Hf3Mo3C2N4 (P3m1) by DFT (r2SCAN) -> unit cell volume (Z = 1) 134.5 Å³
Cs₅ScTe₈ (cesium scandium telluride) (I4̄) by r²SCAN+rVV10 -> unit-cell volume 1338 Å³, number of atoms in the cell 28
TbSb₂ (terbium antimonide) (Cmce) by r²SCAN+rVV10 -> unit cell volume (24 atoms) 659.8 Å³
PdTiO₄ (palladium titanium oxide) (Cmmm) by HSEsol -> unit cell volume 121.4 Å³, number of formula units Z 2
BaNiTe₂O₈ (R3̄) by MS0 -> unit cell volume (hexagonal axes) 535.9 Å³, number of atoms in the cell 36, volume per atom 14.89 Å³
SrBiCoSbO6 (P21) by r²SCAN+U -> cell volume V 258.2 Å³, number of atoms in the cell 20
ScNiGa₅ intermetallic (P4/mmm) by optB86b-vdW -> unit cell volume 112.8 Å³, number of atoms in the cell 7
YTi₂NbO₈ (yttrium titanium niobium oxide) (I4̄) by MACE-MPA-0 (machine-learned potential) -> unit cell volume (Z = 2) 274.5 Å³
VIr₄Pd₃ intermetallic (I4/mmm) by HSEsol -> unit-cell volume 219.7 Å³, number of formula units Z 2
PbCuO₂ (lead copper oxide) (P4mm) by DFT-LDA -> unit-cell volume (Z = 1) 57.14 Å³
SrZnOTe (P6₃mc) by SevenNet-l3i5 (machine-learned potential) -> cell volume V (8 atoms) 191.7 Å³
MgZnSi₂P₄ (I4̄) by r²SCAN+rVV10 -> unit cell volume (16 atoms) 316.3 Å³
MgZnSe2 (Pmn21) by DFT (r2SCAN) -> conventional cell volume 202.3 Å³, number of atoms in the cell 8
Se (Pm-3m) by PET-OMAD-S (machine-learned potential) -> unit-cell volume (1 atom) 21.59 Å³
YScMg₆ intermetallic (P4/mmm) by DFT (r2SCAN) -> volume of the unit cell 188.4 Å³, number of formula units Z 1
hexagonal GaP by PET-MAD-S 1.6 (machine-learned potential) -> volume of the unit cell (Z = 2) 80.95 Å³
Al₂In₂GaAs₂Sb₃ (Pm) by PET-MAD-S 1.6 (machine-learned potential) -> unit cell volume 574.9 Å³, number of formula units Z 2
In₃PAs₂ (Imm2) by PET-OMAD-S+D3(BJ) (machine-learned potential) -> unit-cell volume 317.2 Å³, number of formula units Z 2, volume per atom 26.43 Å³
Lu₃AgO₆ (lutetium silver oxide) (P1̄) by DFT (r2SCAN) -> unit-cell volume (10 atoms) 127.8 Å³
TiWO₅ (titanium tungsten oxide) (I4mm) by DFT (PBE) -> unit cell volume (14 atoms) 247.9 Å³
ordered GaSb₀.₈₇₅As₀.₁₂₅ (F4̄3m) by DFT (PBE) -> conventional cell volume (64 atoms) 1867 Å³
TaN (tantalum nitride) (P6̄2m) by DFT (PBEsol) -> volume of the unit cell 67.26 Å³, number of formula units Z 3
wakefieldite (YVO₄) by hybrid DFT (HSE06) -> unit cell volume 317.8 Å³, number of atoms in the cell 24
CoAlCl₆ (cobalt aluminum chloride) (C2/m) by rev-vdW-DF2 -> unit-cell volume (32 atoms) 671.1 Å³, volume per atom 20.97 Å³